Computed values

Crystal & Space group & Case & Theory & Remark & Result \\
\hline
La2ZrNi9 & R-3m & - & r2SCAN & - & volume-specific absorption cross-section σ$_{abs}$/V of a small sphere in H₂O (400–700 nm) 14 μm²/μm³; volume-specific absorption cross-section σ$_{abs}$/V of a small sphere in H₂O (700–1350 nm) 3.8 μm²/μm³ \\
LaCu2F6 & C2/m & - & HSE06 & - & calculated electronic band gap 0.00 eV \\
SrBiO$_2$(NO$_3$) & No. 8 & free holes & r2SCAN+SOC & - & thermoelectric power (TEP) at 300 K with doping of 1e+18 per cubic centimetre 604 uV/K; thermoelectric power (TEP) at 300 K with doping of 1e+19 per cubic centimetre 406 uV/K; thermoelectric power (TEP) at 300 K with doping of 1e+20 per cubic centimetre 215 uV/K; thermoelectric power (TEP) at 300 K with doping of 1e+21 per cubic centimetre 69 uV/K \\
La$_4$SnSe$_2$S & No. 74 & - & r2SCAN+rVV10 & - & plasma energy 2.94 eV; rms band velocity at the Fermi level 4.90 ×10⁵ m/s; product of electrical resistivity ρ and carrier mean free path λ 29.8 ×10⁻¹⁶ Ω m²; lowest free-carrier plasma energy 2.78 eV; highest plasma frequency ω$_p$ in any direction 3.16 eV; ρλ product along the best axis 25.7 ×10⁻¹⁶ Ω m² \\
Sr$_2$Y$_2$AgAuSe$_2$Te$_4$ & No. 38 & - & vdW-DF3-opt1 & - & calculated smallest valence-to-conduction band gap at the same k-point 0.905 eV \\
Zr$_5$Si$_3$ contact on Si (001), with segregated F & - & - & r2SCAN with HSE06 band edges & this method failed its lab check & Schottky barrier height for electrons 0.30 eV; Schottky barrier height for holes 0.82 eV \\
Sn$_4$GeTe$_4$Se & No. 160 & - & r2SCAN+rVV10 & - & band gap pressure coefficient -91.0 meV/GPa; calculated slope of E$_g$ versus the natural logarithm of volume 3.19 eV; calculated derivative of the smallest direct gap with respect to ln V 3.50 eV; bulk modulus of elasticity 35.1 GPa \\
Cu3SiO4 & P4/n & - & r2SCAN+U+rVV10 & - & cell volume per atom 11.9 Å3/atom \\
Ca$_2$YAgTe$_4$ & No. 10 & - & r2SCAN+SOC & - & valence-band spin-splitting energy 0.00 meV; VB spin-splitting coefficient α 0.00 eV Å; SOC-induced conduction-band spin splitting 0.00 meV; linear spin-splitting coefficient of the conduction band 0.00 eV Å \\
La$_2$Ni$_2$Ga$_3$Sn & No. 65 & - & r2SCAN & - & stiffness coefficient c$_{11}$ 168 GPa; stiffness coefficient c$_{12}$ 53.9 GPa; stiffness coefficient c$_{13}$ 46.5 GPa; stiffness coefficient c$_{22}$ 181 GPa; stiffness coefficient c$_{23}$ 61.0 GPa; stiffness coefficient c$_{33}$ 137 GPa \\
LaYCrN$_4$ & No. 11 & - & r2SCAN+SOC & - & undoped Seebeck coefficient along the best-conducting direction at 900 K 130 uV/K; intrinsic Seebeck coefficient along the second most conductive axis at 900 K -744 uV/K; intrinsic Seebeck coefficient along the least conductive principal axis at 900 K -324 uV/K \\
BiIn$_3$S$_4$ & No. 9 & indium self-interstitial ($\mathrm{In_{i}}$), in the growth regime where the defect forms most readily & r2SCAN+rVV10 with HSE06 band edges & - & formation energy (E$_F$ = E$_g$/2) 0.48 eV \\